Q: What does r²SCAN give for MnNb2Te4 (manganese niobium telluride) (C2/m)?
A: The sizes of spin moments (with spin-orbit coupling, Mn) is 4.25 μB.

Task: estimate the r2SCAN+SOC result for the Mo-Pt-Cu compound Mo2Pt9Cu (P4/mmm).
Answer: magnetic anisotropy constant -0.68 MJ/m³ and magnetic anisotropy energy -0.38 meV per magnetic atom

Q: What does LAK give for HfTiP (hafnium titanium phosphide) (P-62m)?
A: The density of states within about 0.2 eV of the Fermi level is 0.810 states/eV per atom.

Task: estimate the PET-OMAD-S (machine-learned potential) result for Pd2CuSn4 (R-3m) (+5.4% shear strain between [0001] and [1-100]).
Answer: lowest optical phonon at the zone centre (negative if imaginary) 54.31 cm⁻¹

Q: What does r2SCAN with HSE06 band edges give for Ba on Zr's site in Ba7Zr(BO3)6 (R-3) (remark: further charges may be stable)?
A: The transition level above valence band (-1/-2) is 1.79 eV and the transition level below conduction band (-1/-2) is 3.95 eV.

Task: estimate the r²SCAN result for K2ZrTeO6 (Fm-3m).
Answer: theoretical smallest direct gap 3.092 eV

Q: What does HSE06+SOC give for electron carriers in ordered Hf0.5Zr0.5O2 (Cmmm)?
A: The Seebeck coefficient at 600 K (doping 1e+18 per cm³) is -698 μV/K, the Seebeck coefficient at 600 K (doping 1e+19 per cm³) is -500 μV/K, the Seebeck coefficient at 600 K (doping 1e+20 per cm³) is -306 μV/K and the Seebeck coefficient at 600 K (doping 1e+21 per cm³) is -136 μV/K.

Task: estimate the r²SCAN result for the Mn-Zn-Ga compound MnZn2Ga (P4/mmm).
Answer: magnetisation 0.65 T and spin polarisation at Fermi level -14 %